Compound & Symmetry & Theory & Result \\
\hline
SnTi2BaO6 & Fm-3m & PBE+U & volume of the conventional unit cell 517.5 Å³; number of atoms in the cell 40; volume per atom 12.94 Å³ \\
Mg4Rb2KCsAs4 & I4mm & vdW-DF2 & cell volume 742.0 Å³; number of atoms in the cell 24 \\
Rh2Mo & Cmcm & r²SCAN & volume of the unit cell 170.3 Å³; number of formula units Z 4 \\
InNbTaC & P-6m2 & HSE & unit-cell volume (8 atoms) 124.3 Å³ \\